Q: What does r²SCAN give for the (100) surface of sellaite (magnesium fluoride) (F termination above Mg)?
A: The filled surface states above valence top is 0.47 eV and the tensile surface stress averaged over directions is 0.7 N/m.

Task: estimate the r²SCAN result for the (10-11) surface of CaZrO3 (space group R-3c) (ending in half a plane of CaO over O).
Answer: filled surface states above valence top 0.20 eV and tensile surface stress averaged over directions -0.5 N/m

Task: estimate the r2SCAN+rVV10 result for a C$_{20}$H$_{12}$Cd$_{3}$N$_{14}$S$_{6}$(001) slab (space group #2) (S (out of NS) termination above 2 H (out of H$_{2}$N), C, 2 C, N (out of H$_{2}$N), CN, H, N (out of NS) and Cd).
Answer: filled surface states above valence top 0.44 eV and tensile surface stress averaged over directions 0.3 N/m

Q: What does r2SCAN+rVV10 give for an ordered In$_{0.75}$Al$_{0.25}$Sb(210) slab (space group #215) (half a layer of In termination above Sb)?
A: The filled surface states above valence top is 0.35 eV and the tensile surface stress averaged over directions is 0.9 N/m.

Q: What does r²SCAN give for the (001) surface of KAgF$_{4}$ (potassium tetrafluoroargentate(III)) (space group #140) (half a layer of Ag termination above 2 F)?
A: The filled surface states above valence top is 0.41 eV and the tensile surface stress averaged over directions is -1.1 N/m.

Task: estimate the r2SCAN+U result for the (10$\bar{2}$) surface of Co$_{2}$B$_{2}$O$_{5}$ (cobalt pyroborate) (space group #2) (O termination above O and Co$_{2}$B$_{2}$O).
Answer: filled surface states above valence top 0.29 eV and tensile surface stress averaged over directions 1.1 N/m

Q: What does r2SCAN+U give for a 6H hexagonal perovskite MoCr$_{2}$Ba$_{3}$O$_{9}$(11$\bar{2}$0) slab (2 O termination above O)?
A: The filled surface states above valence top is 0.20 eV and the tensile surface stress averaged over directions is 0.2 N/m.

Task: estimate the r2SCAN+rVV10 result for a C$_{8}$H$_{12}$Cu$_{2}$O$_{8}$P$_{2}$(011) slab (space group #14) (half a layer of H termination above 3 H).
Answer: filled surface states above valence top 0.15 eV, empty surface states below conduction bottom 0.83 eV and tensile surface stress averaged over directions 0.2 N/m

Task: estimate the r2SCAN+rVV10 result for a TeSO$_{5}$(010) slab (space group #2) (half a layer of O termination above half a layer of O, half a layer of O and O).
Answer: filled surface states above valence top 0.28 eV, empty surface states below conduction bottom 0.21 eV and tensile surface stress averaged over directions 0.4 N/m

Q: What does r²SCAN give for a ZnYAsO(101) slab (space group #129) (As termination above ZnO)?
A: The filled surface states above valence top is 0.29 eV and the tensile surface stress averaged over directions is 1.1 N/m.

Task: estimate the r²SCAN result for a Mg$_{4}$P$_{6}$ON$_{12}$(110) slab (space group #217) (half a layer of P termination above 2 N).
Answer: filled surface states above valence top 1.30 eV, empty surface states below conduction bottom 1.92 eV and tensile surface stress averaged over directions 5.1 N/m